First-principles data

[r2SCAN] Ag2RuSbO6 [Pm]: volume per atom = 13.2 Å³ per atom
[r2SCAN] CaZnPF [R-3m, no. 166]: volume per atom = 17.0 Å³ per atom
[r2SCAN] cesium palladium hydride Cs2Pd3H2 [R-3m, no. 166]: volume per atom = 23.6 Å³ per atom
[r2SCAN] LuCoPb [P-62m]: volume per atom = 20.1 Å³ per atom